formula & space group & theory & result & measured \\
\hline
IInTe & P2_1/c, monoclinic & r2SCAN+rVV10 & energy above hull 0.0 meV/atom; cohesive energy 2.73 eV/atom; density 5.24 g/cm³; formation energy with spin-orbit coupling -0.522 eV/atom & density 5.07 g/cm³ (monoclinic, experimental density, not X-ray) \\
olivine-type CaGeMnO4 & - & r2SCAN+U & energy above hull 0.0 meV/atom; density 4.08 g/cm³ & - \\
InO6RuSr2 & P2_1/c, monoclinic & DFT (r2SCAN) & energy above hull 0.0 meV/atom; cohesive energy 5.15 eV/atom; density 6.21 g/cm³ & - \\
Cd2GaLiO4 & I-4, tetragonal & DFT (r2SCAN) & energy above hull 64 meV/atom; cohesive energy 3.91 eV/atom; density 5.74 g/cm³ & - \\
F8In2Sr & C2/m, monoclinic & DFT (r2SCAN) & energy above hull 0.0 meV/atom; cohesive energy 4.45 eV/atom; density 5.83 g/cm³ & - \\
C5H5O3N & P-1 & r2SCAN+rVV10 & energy above hull 316 meV/atom; cohesive energy 4.91 eV/atom; density 1.67 g/cm³ & - \\
C4H6N6O3 & C2/c, monoclinic & r2SCAN+rVV10 & energy above hull 453 meV/atom; cohesive energy 4.42 eV/atom; density 1.77 g/cm³ & - \\
Br4CsNp & Cmcm, orthorhombic & r2SCAN+U & energy above hull 52 meV/atom; density 4.32 g/cm³ & - \\
O6OsRhSr & P312, trigonal & DFT (r2SCAN) & energy above hull 13 meV/atom; cohesive energy 5.18 eV/atom; density 6.37 g/cm³; formation energy with spin-orbit coupling -1.587 eV/atom & - \\
Tutton salt (NH4)2Be2NiF8·6H2O & - & r2SCAN+U+rVV10 & energy above hull 0.0 meV/atom; density 1.92 g/cm³ & - \\
Sr2MnZrS5 & Cmc21 & DFT (r2SCAN) & energy above hull 19 meV/atom; cohesive energy 4.97 eV/atom; density 3.81 g/cm³ & - \\
MnO4Ta & P2/c, monoclinic & r2SCAN+U & energy above hull 8 meV/atom; density 7.56 g/cm³; formation energy with spin-orbit coupling -2.703 eV/atom & - \\